* rhombohedral ordered AlAs0.2Sb0.8 (space group R3m, #160): WC volume of the conventional unit cell (hexagonal axes, 30 atoms) 850.3 Å³, volume per atom 28.34 Å³
* monoclinic Ni10SnSi (space group C2/m, #12): N12 (remark: doubtful) cell volume 266.7 Å³, number of formula units Z 2
* Ti2MoAl3 (space group Cmmm): r2SCAN meta-GGA cell volume V (Z = 2) 187.1 Å³
* orthorhombic Ba2MnTe3 (space group Pnma, #62): r2SCAN+rVV10 unit cell volume 875.3 Å³, number of atoms in the cell 24
* orthorhombic In3AlSb3As (space group Pmm2, #25): MACE-MPA-0 (machine-learned potential) conventional cell volume 260.3 Å³, number of formula units Z 1
* orthorhombic WMo2GeSi5 (space group Cmmm, #65): r2SCAN meta-GGA unit cell volume (36 atoms) 491.4 Å³, volume per atom 13.65 Å³
* Cr4AgZnS8 (space group F-43m): HSE06 hybrid DFT cell volume 1030 Å³, number of atoms in the cell 56
* rhombohedral AgIrF6 (space group R-3, #148): r2SCAN meta-GGA unit cell volume (hexagonal axes, Z = 3) 343.0 Å³
* hexagonal SiO2 (space group P6_422, #181): LAK unit cell volume (9 atoms) 122.3 Å³
* KNb2O5 (space group C2/m): r2SCAN meta-GGA cell volume 642.7 Å³, number of formula units Z 6
* cubic K2BiNbO6 (space group Fm-3m, #225): DFT (PBE) unit cell volume (40 atoms) 560.7 Å³
* SrYCuSi3 (space group Fmmm): r2SCAN meta-GGA cell volume 981.1 Å³, number of formula units Z 8
* Pb4GeTe5 (space group R-3m): PET-OMAD-S (machine-learned potential) cell volume (hexagonal axes) 954.6 Å³, number of formula units Z 3
* cubic Na3SeF (space group Pm-3m, #221): SevenNet-l3i5 (machine-learned potential) unit cell volume 91.38 Å³, number of atoms in the cell 5
* monoclinic HfZr5N4 (space group C2/m, #12): r2SCAN meta-GGA cell volume V 289.4 Å³, number of formula units Z 2, volume per atom 14.47 Å³
* trigonal Ga2(BO3)F3 (space group P31c, #159): r2SCAN meta-GGA conventional cell volume (18 atoms) 170.6 Å³, volume per atom 9.480 Å³
* trigonal SrAl2Ga2 (space group P-3m1, #164): RPBE (remark: doubtful: the k-mesh, or the interpolation on it, may be too coarse) cell volume V 127.3 Å³, number of atoms in the cell 5, volume per atom 25.46 Å³
* D022 NbAl3: revTPSS cell volume V (8 atoms) 125.6 Å³, volume per atom 15.71 Å³
* monoclinic CoPd3Ge2Si2 (space group Pm, #6): DFT (PBE) unit cell volume 119.9 Å³, number of atoms in the cell 8
* quadruple perovskite DyCu3Mn4O12: r2SCAN+U unit cell volume 381.6 Å³, number of atoms in the cell 40
* monoclinic HfSeS (space group P2_1/m, #11): r2SCAN+rVV10 unit-cell volume (6 atoms) 143.8 Å³
* GdLaCu2Ge4 (space group Immm): PBE+U unit-cell volume 631.0 Å³, number of formula units Z 4
* orthorhombic YPS (space group Pnma, #62): HSE06 hybrid DFT unit cell volume 474.0 Å³, number of atoms in the cell 24
* trigonal SrCa2Se3 (space group P-3m1, #164): PET-OMat-S+D3(BJ) (machine-learned potential) unit-cell volume 161.4 Å³, number of atoms in the cell 6
* orthorhombic ZrTi3N4 (space group Cmmm, #65): DFT (PBE) unit cell volume 164.1 Å³, number of formula units Z 2
* orthorhombic ordered Ga0.5Al0.5As (space group Pmc2_1, #26): MACE-MPA-0 (machine-learned potential) unit-cell volume (8 atoms) 189.2 Å³, volume per atom 23.64 Å³
* cubic ScAlF6 (space group Fm-3m, #225): PBE0 unit cell volume (Z = 4) 444.8 Å³, volume per atom 13.90 Å³
* monoclinic MgCu2Sn2 (space group C2/m, #12): rVV10 cell volume 213.3 Å³, number of formula units Z 2
* GaAlP2 (space group P3m1): r2SCAN meta-GGA volume of the unit cell 81.70 Å³, number of atoms in the cell 4, volume per atom 20.43 Å³
* orthorhombic As2SiO5 (space group Cmc2_1, #36): DFT (PBEsol) (remark: doubtful) unit-cell volume 440.0 Å³, number of atoms in the cell 32
* trigonal MnAs2O6 (space group P-31m, #162): r2SCAN meta-GGA cell volume V (Z = 1) 94.09 Å³
* TlRuO4 (space group P2): r2SCAN meta-GGA unit cell volume 541.0 Å³, number of formula units Z 7